First-principles data

| compound | symmetry | method | result |
|---|---|---|---|
| Pb3ZrSn2O9 | Pmm2 | vdW-DF-cx | volume of the unit cell (15 atoms) 214.5 Å³ |
| MgZn5S3Se3 | P3m1 | PET-OMat-S (machine-learned potential) | volume of the unit cell 268.5 Å³; number of atoms in the cell 12 |
| Hf3CuAl3Si2 | P-62m | r²SCAN | volume of the unit cell 144.9 Å³; number of atoms in the cell 9 |
| Li3TcO5 | P-1 | r2SCAN+rVV10 | volume of the unit cell 195.1 Å³; number of formula units Z 2 |
| SrCdPCl | Pmm2 | PET-OMat-S (machine-learned potential) | volume of the unit cell 108.8 Å³; number of formula units Z 1 |
| InGaSc2O6 | Cm | GGA-PBE | volume of the unit cell (20 atoms) 246.1 Å³; volume per atom 12.30 Å³ |
| TiN | P-6m2 | GGA-PBE | volume of the unit cell (Z = 1) 19.75 Å³ |
| alpha-Ga | - | GGA-PBEsol | volume of the unit cell (8 atoms) 152.7 Å³ |
| CdZn2O3 | Cmc2_1 | GGA-PBE | volume of the unit cell (24 atoms) 329.1 Å³ |
| Be4IrAl | F-43m | r²SCAN | volume of the unit cell (24 atoms) 226.3 Å³ |
| BaPbPCl | R3m | GGA-PBEsol | volume of the unit cell (hexagonal axes, 12 atoms) 374.5 Å³ |
| Mg6SiSnGe | Imm2 | MACE-MPA-0+D3(BJ) (machine-learned potential) | volume of the unit cell 396.3 Å³; number of atoms in the cell 18 |